Ga2SiSe in I-42d by r2SCAN shifted to the HSE06 gap => static refractive index n(0) 3.21, optical dielectric constant 10.3, index of refraction at 589 nm 3.95, Δn(λ → ∞) 0.055, birefringence Δn at 589 nm 0.273, absorption threshold for vertical transitions at α = 1 μm⁻¹ 1.90 eV
TiSnSe3 (titanium tin selenide) in Pnma, orthorhombic by r2SCAN+rVV10 shifted to the HSE06 gap => static refractive index n(0) 3.81, optical dielectric constant 14.5, index of refraction at 589 nm 3.70, Δn(λ → ∞) 0.420, birefringence Δn at 589 nm 0.490, absorption threshold for vertical transitions at α = 1 μm⁻¹ 0.77 eV
YVS4 (yttrium vanadium sulfide) in P-1, triclinic by r2SCAN+rVV10 shifted to the HSE06 gap => static refractive index n(0) 2.59, optical dielectric constant 6.72, index of refraction at 589 nm 2.92, Δn(λ → ∞) 0.266, birefringence Δn at 589 nm 0.395, absorption threshold for vertical transitions at α = 1 μm⁻¹ 2.44 eV
NaNbSeS in P63mc, hexagonal by r2SCAN shifted to the HSE06 gap => static refractive index n(0) 3.31, optical dielectric constant 11.0, index of refraction at 589 nm 4.27, Δn(λ → ∞) 0.846, birefringence Δn at 589 nm 1.445, absorption threshold for vertical transitions at α = 1 μm⁻¹ 1.65 eV
Cs2BaP4O12 in I-4, tetragonal by r2SCAN shifted to the HSE06 gap => static refractive index n(0) 1.55, optical dielectric constant 2.41, index of refraction at 589 nm 1.56, Δn(λ → ∞) 0.017, birefringence Δn at 589 nm 0.018, V-number 76
NaInTe2 in I4/mcm by r2SCAN+rVV10 shifted to the HSE06 gap => static refractive index n(0) 2.86, optical dielectric constant 8.20, index of refraction at 589 nm 3.38, Δn(λ → ∞) 0.316, birefringence Δn at 589 nm 0.393, absorption threshold for vertical transitions at α = 1 μm⁻¹ 2.35 eV
CaBiGaO5 (calcium bismuth gallium oxide) in C2/c, monoclinic by r2SCAN shifted to the HSE06 gap => static refractive index n(0) 2.00, optical dielectric constant 3.98, index of refraction at 589 nm 2.08, Δn(λ → ∞) 0.040, birefringence Δn at 589 nm 0.052, absorption threshold for vertical transitions at α = 1 μm⁻¹ 3.05 eV
MgPaPuO6 (magnesium protactinium plutonium oxide) in P-31c, trigonal by r2SCAN shifted to the HSE06 gap => static refractive index n(0) 2.15, optical dielectric constant 4.61, index of refraction at 589 nm 2.22, Δn(λ → ∞) 0.038, birefringence Δn at 589 nm 0.041, V-number 19
Ag2CuCdBr6 (silver copper cadmium bromide) in P1, triclinic by r2SCAN+rVV10 shifted to the HSE06 gap => static refractive index n(0) 2.57, optical dielectric constant 6.62, index of refraction at 589 nm 1.94, Δn(λ → ∞) 0.710, birefringence Δn at 589 nm 0.254, absorption threshold for vertical transitions at α = 1 μm⁻¹ 1.30 eV
RbYIn2Cl6 (rubidium yttrium indium chloride) in R3, rhombohedral by r2SCAN+rVV10 shifted to the HSE06 gap => static refractive index n(0) 1.87, optical dielectric constant 3.50, index of refraction at 589 nm 1.93, Δn(λ → ∞) 0.014, birefringence Δn at 589 nm 0.014, V-number 20
AgGa2AsSe2 in I-4m2, tetragonal by r2SCAN+rVV10 shifted to the HSE06 gap => static refractive index n(0) 2.91, optical dielectric constant 8.48, index of refraction at 589 nm 3.15, Δn(λ → ∞) 0.017, birefringence Δn at 589 nm 0.217, absorption threshold for vertical transitions at α = 1 μm⁻¹ 0.94 eV
BaSrHfZrO6 in P21, monoclinic by r2SCAN shifted to the HSE06 gap => static refractive index n(0) 2.00, optical dielectric constant 4.00, index of refraction at 589 nm 2.04, Δn(λ → ∞) 0.011, birefringence Δn at 589 nm 0.012, V-number 40
Rb2KNpF8 in I-4m2 by r2SCAN shifted to the HSE06 gap => static refractive index n(0) 1.50, optical dielectric constant 2.24, index of refraction at 589 nm 1.51, Δn(λ → ∞) 0.007, birefringence Δn at 589 nm 0.008, V-number 49
Ca2YAgTe4 (calcium yttrium silver telluride) in P2/m, monoclinic by r2SCAN shifted to the HSE06 gap+SOC => static refractive index n(0) 2.75, optical dielectric constant 7.54, index of refraction at 589 nm 3.12, Δn(λ → ∞) 0.043, birefringence Δn at 589 nm 0.122, absorption threshold for vertical transitions at α = 1 μm⁻¹ 2.22 eV
K3In3RuO8 in R-3m by r2SCAN shifted to the HSE06 gap => static refractive index n(0) 1.97, optical dielectric constant 3.87, index of refraction at 589 nm 1.76, Δn(λ → ∞) 0.193, birefringence Δn at 589 nm 0.082, absorption threshold for vertical transitions at α = 1 μm⁻¹ 1.88 eV
Li5PtO4 (lithium platinum oxide) in P-1, triclinic by r2SCAN shifted to the HSE06 gap => static refractive index n(0) 2.32, optical dielectric constant 5.40, Δn(λ → ∞) 0.718, birefringence Δn at 589 nm 0.545, absorption threshold for vertical transitions at α = 1 μm⁻¹ 1.55 eV, computed absorption onset relative to the band gap 0.04 eV